Formula; Symmetry; Case; Functional; Calculated lowest direct bandgap [eV]
SnGeSiN4; Cm, monoclinic; +1% biaxial strain parallel to (001); PBE0@PBE; 2.930